Sr3SiO5 (space group P4/ncc), holes by r2SCAN + spin-orbit coupling => highest power factor normalised by the relaxation time at 300 K 46 ×10¹⁰ W/(m K² s), highest power factor normalised by the relaxation time at 600 K 65 ×10¹⁰ W/(m K² s), highest power factor normalised by the relaxation time at 900 K 72 ×10¹⁰ W/(m K² s)
CaS2O7 (calcium disulfate) (space group P-1), p-type conduction by r2SCAN + spin-orbit coupling (remark: The holes are so heavy that they may hop rather than move in bands, which the calculation assumes) => highest power factor normalised by the relaxation time at 300 K 2.1 ×10¹⁰ W/(m K² s), highest power factor normalised by the relaxation time at 600 K 2.2 ×10¹⁰ W/(m K² s), highest power factor normalised by the relaxation time at 900 K 2.4 ×10¹⁰ W/(m K² s)
GaVO4 (gallium orthovanadate) (space group I-4), p-type conduction by r2SCAN + spin-orbit coupling (remark: The holes are so heavy that they may hop rather than move in bands, which the calculation assumes) => highest power factor normalised by the relaxation time at 300 K 19 ×10¹⁰ W/(m K² s), highest power factor normalised by the relaxation time at 600 K 21 ×10¹⁰ W/(m K² s), highest power factor normalised by the relaxation time at 900 K 19 ×10¹⁰ W/(m K² s)
β-K2Te2 (space group P63/mmc), holes by HSE06 + spin-orbit coupling => highest power factor normalised by the relaxation time at 300 K 2.8 ×10¹⁰ W/(m K² s)
CaAs2 (space group P21/m), holes by r2SCAN + spin-orbit coupling (remark: The undoped crystal's own electrons and holes change the coefficient by 10 μV/K or more up to 10¹⁹ per cm³ at 300 K, up to 10¹⁹ at 600 K and up to 10²⁰ at 900 K, and the second set's often at heavier doping and lower temperature too. Those values, of which some even have their sign reversed, hang on the overlap, and on giving electrons and holes the same relaxation time. r2SCAN can close a real gap) => (PF/τ)_max (900 K, abs(S) ≥ 100 μV/K) 34 ×10¹⁰ W/(m K² s)
BaS3 (barium trisulfide) (space group P-421m), p-type conduction by HSE06 + spin-orbit coupling => highest power factor normalised by the relaxation time at 300 K 11 ×10¹⁰ W/(m K² s), highest power factor normalised by the relaxation time at 600 K 33 ×10¹⁰ W/(m K² s), highest power factor normalised by the relaxation time at 900 K 44 ×10¹⁰ W/(m K² s)
Zn2NF (zinc nitride fluoride) (space group Pna21), n-type conduction by r2SCAN + spin-orbit coupling => highest power factor normalised by the relaxation time at 300 K 2.5 ×10¹⁰ W/(m K² s), highest power factor normalised by the relaxation time at 600 K 6.9 ×10¹⁰ W/(m K² s), highest power factor normalised by the relaxation time at 900 K 13 ×10¹⁰ W/(m K² s)
LiOH·H2O (space group C2/m), electrons by HSE06 + spin-orbit coupling => highest power factor normalised by the relaxation time at 300 K 3.1 ×10¹⁰ W/(m K² s), highest power factor normalised by the relaxation time at 600 K 8.7 ×10¹⁰ W/(m K² s), highest power factor normalised by the relaxation time at 900 K 16 ×10¹⁰ W/(m K² s)
Sr2Nb2O7 (strontium pyroniobate) (space group Cmcm), p-type conduction by r2SCAN + spin-orbit coupling => highest power factor normalised by the relaxation time at 300 K 12 ×10¹⁰ W/(m K² s), highest power factor normalised by the relaxation time at 600 K 24 ×10¹⁰ W/(m K² s), highest power factor normalised by the relaxation time at 900 K 32 ×10¹⁰ W/(m K² s)
Ba2AuAs (space group Fm-3m), holes by HSE06 + spin-orbit coupling => highest power factor normalised by the relaxation time at 300 K 38 ×10¹⁰ W/(m K² s), highest power factor normalised by the relaxation time at 600 K 99 ×10¹⁰ W/(m K² s), highest power factor normalised by the relaxation time at 900 K 150 ×10¹⁰ W/(m K² s)
C10H14CuIS2 (space group C2/m), n-type conduction by r2SCAN + spin-orbit coupling => highest power factor normalised by the relaxation time at 300 K 5.3 ×10¹⁰ W/(m K² s), highest power factor normalised by the relaxation time at 600 K 5.4 ×10¹⁰ W/(m K² s)
BaSr2Sb2 (space group P-3m1), holes by HSE06 + spin-orbit coupling => (PF/τ)_max (300 K, abs(S) ≥ 100 μV/K) 5.2 ×10¹⁰ W/(m K² s)
Y2SeS2 (space group Immm), n-type conduction by r2SCAN + spin-orbit coupling => (PF/τ)_max (300 K, abs(S) ≥ 100 μV/K) 4.2 ×10¹⁰ W/(m K² s), (PF/τ)_max (600 K, abs(S) ≥ 100 μV/K) 17 ×10¹⁰ W/(m K² s)
Y(CN2)F (space group P21/m), n-type conduction by r2SCAN + spin-orbit coupling => highest power factor normalised by the relaxation time at 300 K 6.0 ×10¹⁰ W/(m K² s), highest power factor normalised by the relaxation time at 600 K 15 ×10¹⁰ W/(m K² s), highest power factor normalised by the relaxation time at 900 K 25 ×10¹⁰ W/(m K² s)
MgCdSn2P4 (space group I-4), p-type conduction by HSE06 + spin-orbit coupling => (PF/τ)_max (300 K, abs(S) ≥ 100 μV/K) 15 ×10¹⁰ W/(m K² s)
SrGe2O5 (space group C2/c), n-type conduction by HSE06 + spin-orbit coupling => highest power factor normalised by the relaxation time at 300 K 2.4 ×10¹⁰ W/(m K² s), highest power factor normalised by the relaxation time at 600 K 6.8 ×10¹⁰ W/(m K² s), highest power factor normalised by the relaxation time at 900 K 12 ×10¹⁰ W/(m K² s)